Q: What does r2SCAN+rVV10 give for Li2BaBr4 (I-42d)?
A: The formation energy is -2.03 eV/atom.

Task: estimate the r²SCAN result for the Li3MgZn (001) surface (Cmcm).
Answer: work function Φ 3.24 eV

Q: What does r²SCAN give for the point defect Mg_Hf in monoclinic hafnia (P2_1/c)?
A: The metastable charge-state transition level (0/-) referenced to the VBM is 0.58 eV and the metastable charge-state transition level (-/2-) referenced to the VBM is 0.37 eV.

In experiments on PbSe (Fm-3m), the thermal conductivity is 0.017 W/(cm K) (298 K, lattice part).
Task: estimate the r2SCAN+rVV10 result for lead(II) selenide (PbSe) (Cm) (at 300 K).
Answer: lattice thermal conductivity (κ_l) along [100] 0.65 W/mK, b-direction phonon thermal conductivity k_ph 0.92 W/mK and c-axis lattice thermal conductivity 0.76 W/mK

Q: What does r2SCAN+rVV10 give for K3Cu3Ta2S8 (C2/c)?
A: The volume per atom is 24.4 Å³/atom.

Q: What does PBE0 give for C on O's site next to C on O's site in monoclinic ZrO2 (P21/c) (remark: a level of C_O–C_O may be missing)?
A: The charge-state transition level (4+/2+) referenced to the VBM is 2.76 eV, the charge-state transition level (2+/+) referenced to the VBM is 3.93 eV, the charge-state transition level (+/0) referenced to the VBM is 3.97 eV, the charge-state transition level (0/2-) referenced to the VBM is 4.48 eV and the charge-state transition level (2-/4-) referenced to the VBM is 4.97 eV.

Task: estimate the SOGGA result for WAg2Ni (P4/mmm).
Answer: calculated energy band gap 0.00 eV

Task: estimate the r2SCAN+rVV10 result for a RbSmSe2(10-14)/SiC2N4(110) stack.
Answer: shortest interatomic distance across the interface 2.25 Å

Task: estimate the r2SCAN+SOC result for Sc6BiAs2Se3 (C2/m).
Answer: calculated energy band gap 0.00 eV

Task: estimate the r²SCAN result for Mg3Pt (P6_3/mmc).
Answer: imaginary part of the dielectric constant due to interband transitions at 3 eV 7.9 and imaginary part of the dielectric constant due to interband transitions at 5 eV 3.4

Task: estimate the r²SCAN result for Rh2ZrAl (I4/mmm).
Answer: bulk resistivity times mean free path along the axis where the product is largest 76.7 ×10⁻¹⁶ Ω m²

Q: What does r²SCAN give for La3SnO6 (R-3)?
A: The average net Bader charge per La atom is 2.12 e, the average net Bader charge per Sn atom is 1.93 e and the average net Bader charge per O atom is -1.38 e.